First-principles data

r²SCAN gives orthorhombic HfCuNaSe$_3$ (No. 62) an effective electron mass in the b direction of 0.30 m_0, an electron effective mass m$_e$* along the a direction of 2.3 m_0 and an electron effective mass along the c axis of 6.7 m_0.

r²SCAN gives hexagonal CuLaO$_2$ (No. 194) an electron mass m* in the basal (ab) plane of 0.82 m_0 and an electron effective mass along the c axis of 1.2 m_0.

r2SCAN+rVV10 gives monoclinic CrKP$_2$Se$_2$S$_5$ (No. 5) an effective electron mass in the b direction of 1.2 m_0, a m$_e$* at 2° from the ab-plane normal of 21 m_0 and an electron m* at 2° relative to the a axis of 39 m_0.

r2SCAN+rVV10 gives triclinic C$_{26}$H$_{28}$Cl$_2$CuN$_4$O$_8$ (No. 2) an effective electron mass in the b direction of 5.1 m_0.

r²SCAN gives monoclinic ThLi$_2$Rb$_2$O$_4$ (No. 12) an electron effective mass m$_e$* at 12° from c of 0.45 m_0, an effective electron mass in the b direction of 0.51 m_0 and a m$_e$* (12° from a*) of 0.56 m_0.

r2SCAN+rVV10 predicts that Rb3LaEr2Te6 (C2/m) has an effective electron mass in the b direction of 0.47 m_0, an electron m* at 2° relative to the a axis of 0.48 m_0 and a m$_e$* at 2° from the ab-plane normal of 0.71 m_0.

r²SCAN predicts that rhombohedral PbK$_4$F$_6$ (No. 167) has an electron mass m* in the basal (ab) plane of 2.9 m_0 and an electron effective mass along the c axis of 2.0 m_0.

r²SCAN gives rhombohedral PuMnAc$_2$S$_6$ (No. 148) an electron mass m* in the basal (ab) plane of 5.2 m_0 and an electron effective mass along the c axis of 6.9 m_0.

r2SCAN+rVV10 predicts that triclinic C$_{14}$H$_{15}$BrN$_2$O (No. 2) has an electron mass 7° off the [110] direction of 2.4 m_0, an electron effective mass m$_e$* at 7° from c of 11 m_0 and an electron mass 17° off the [1$\bar{1}$0] direction of 25 m_0.

r2SCAN+U gives orthorhombic Ti$_5$Ba$_2$O$_9$ (No. 25) an effective electron mass in the b direction of 0.69 m_0, an electron effective mass m$_e$* along the a direction of 1.3 m_0 and an electron effective mass along the c axis of 1.4 m_0.

r2SCAN+U predicts that Fe2O(PO4) (C2/c) has an effective electron mass in the b direction of 0.87 m_0, an electron effective mass m$_e$* along the a direction of 0.89 m_0 and an effective electron mass along c* of 26 m_0.

r2SCAN+rVV10 gives Pd3As2S8 (P-3m1) an electron mass m* in the basal (ab) plane of 0.42 m_0 and an electron effective mass along the c axis of 0.91 m_0.

r2SCAN+rVV10 predicts that SrHg2Cl6 (C2/m) has a m$_e$* (4° from a*) of 0.41 m_0, an effective electron mass in the b direction of 0.45 m_0 and an electron effective mass m$_e$* at 4° from c of 0.75 m_0.

r2SCAN+rVV10 predicts that tetragonal CaKP (No. 129) has an electron mass m* in the basal (ab) plane of 0.29 m_0 and an electron effective mass along the c axis of 0.50 m_0.

r²SCAN gives Eu2Be2GeO7 (P-421m) an electron mass m* in the basal (ab) plane of 33 m_0.

r²SCAN gives monoclinic ScTmGe$_2$O$_7$ (No. 5) an electron effective mass m$_e$* at 19° from c of 0.41 m_0, a m$_e$* (19° from a*) of 0.51 m_0 and an effective electron mass in the b direction of 0.52 m_0.